Calculations on NiTbGe3 (space group Cmmm) with r²SCAN yield an energy above the convex hull of 0.0 meV per atom, an electronic density of states at the Fermi level N(EF) of 0.25 per eV per atom, a Sommerfeld parameter γ from the bare DOS at EF of 2.90 mJ/(mol K²) and a calculated density of 8.10 g/cm³.
With r²SCAN, we obtain for RhNb (space group P4/mmm) an energy above the convex hull of 0.0 meV per atom, an energy of cohesion of 6.39 eV per atom, an electronic density of states at the Fermi level N(EF) of 0.79 per eV per atom, a Sommerfeld parameter γ from the bare DOS at EF of 3.72 mJ/(mol K²) and a calculated density of 10.4 g/cm³.
Calculations on SnAu2 (space group I4/mmm) with GGA-PBEsol yield a lowest zone-center optical phonon frequency (negative if imaginary) of 74.36 cm-1, a linear CTE α_avg (300 K) of 21.64 ppm/°C, a linear thermal expansivity normal to the c-axis at 300 K of 27.03 ppm/°C, a c-axis coefficient of thermal expansion (CTE) at 300 K of 10.86 ppm/°C, a Grüneisen coefficient at a temperature of 300 K of 3.262 and a Cp at 300 K of 79.02 J/(mol K).
With r²SCAN+rVV10, we obtain for melt-quenched amorphous La19.4Ti17.2O63.4 (remark: a learned potential made the glass) a vibrational entropy (300 K) of 2.61 k_B per atom and a zero-point energy of 62.8 meV per atom.
With PBEsol+DMFT at 600 K with a fixed double counting, we obtain for cubic titanium dihydride (TiH2) a magnetic-ion share of the DMFT DOS at the gap edge where that share is smaller (0 if gapless or if a wide band sets the gap) of 0.00 % and an electronic heat capacity coefficient by DMFT of 6.3 mJ/(mol K²). Measurements on TiH2 (phase not stated) find a Sommerfeld coefficient of 4.5 mJ/(mol K²).
Calculations on NaNi3O6 (space group C2/m) with PBEsol, harmonic yield a PBEsol first phonon gap edge ratio (upper/lower, 1 if gapless) of 1, an E_ZPE from PBEsol phonons of 72.7 meV per atom, a PBEsol vibrational entropy S_vib at 298 K of 166 J/(mol K) and a harmonic volumetric specific heat at 298 K calculated with PBEsol of 2.624 MJ/(m³·K).
Calculations on CdLi2GeO4 (space group Pmn2_1) with r²SCAN yield a 50 K vibrational entropy of 12.0 J/(mol K), a 100 K vibrational entropy of 37.6 J/(mol K), a 200 K vibrational entropy of 94.4 J/(mol K), a 298 K vibrational entropy of 147.2 J/(mol K), a 600 K vibrational entropy of 264.0 J/(mol K) and a 1000 K vibrational entropy of 360.8 J/(mol K).
Calculations on GaFe2Ge (space group Fm-3m) with PBEsol+DMFT yield a Sommerfeld parameter γ of 15.576 mJ/(mol K²).
With r²SCAN, we obtain for Al2Cu15Ca2 (space group R-3m) an energy above the convex hull of 41 meV per atom, an energy of cohesion of 3.79 eV per atom, an electronic density of states at the Fermi level N(EF) of 0.38 per eV per atom, a Sommerfeld parameter γ from the bare DOS at EF of 16.7 mJ/(mol K²) and a calculated density of 6.86 g/cm³.
Calculations on Pd4RhNi (space group C2/m) with r²SCAN yield an energy above the convex hull of 50 meV per atom, an energy of cohesion of 4.38 eV per atom, an electronic density of states at the Fermi level N(EF) of 0.90 per eV per atom, a Sommerfeld parameter γ from the bare DOS at EF of 12.78 mJ/(mol K²) and a calculated density of 11.4 g/cm³.
Calculations on CrIn2F6 (space group C2/m) with r²SCAN+U+rVV10 yield an energy above the convex hull of 49 meV per atom, an electronic density of states at the Fermi level N(EF) of 0.05 per eV per atom, a Sommerfeld parameter γ from the bare DOS at EF of 0.99 mJ/(mol K²) and a calculated density of 5.09 g/cm³.
With r²SCAN, we obtain for Ba3MgPt2O9 (space group P-3m1) a heat capacity at constant volume (50 K) of 68 J/(mol K), a heat capacity at constant volume (100 K) of 164 J/(mol K), a heat capacity at constant volume (200 K) of 267 J/(mol K), a heat capacity at constant volume (298 K) of 312 J/(mol K), a heat capacity at constant volume (600 K) of 356 J/(mol K) and a heat capacity at constant volume (1000 K) of 368 J/(mol K).
Calculations on LaEu4O5 (space group I4/mmm) with r²SCAN yield an energy above the convex hull of 10 meV per atom, an energy of cohesion of 5.72 eV per atom, an electronic density of states at the Fermi level N(EF) of 0.30 per eV per atom, a Sommerfeld parameter γ from the bare DOS at EF of 7.1 mJ/(mol K²) and a calculated density of 8.44 g/cm³.
Calculations on Au4MgSc3 (space group R-3m) with r²SCAN+rVV10, harmonic, at constant volume yield a Cv (r2SCAN, harmonic, T = 298 K) of 191.2 J/(mol K).
Calculations on Sr2YPt4Sn3 (space group P-4m2) with r²SCAN yield an energy above the convex hull of 55 meV per atom, an energy of cohesion of 4.96 eV per atom, an electronic density of states at the Fermi level N(EF) of 0.42 per eV per atom, a Sommerfeld parameter γ from the bare DOS at EF of 9.9 mJ/(mol K²), a calculated density of 9.71 g/cm³ and a formation energy with SOC of -0.909 eV per atom.
With r²SCAN, we obtain for Ru2Ba5O9Cl2 (space group P6_3/mmc) a heat capacity at constant volume (50 K) of 121 J/(mol K), a heat capacity at constant volume (100 K) of 227 J/(mol K), a heat capacity at constant volume (200 K) of 333 J/(mol K), a heat capacity at constant volume (298 K) of 382 J/(mol K), a heat capacity at constant volume (600 K) of 428 J/(mol K) and a heat capacity at constant volume (1000 K) of 441 J/(mol K).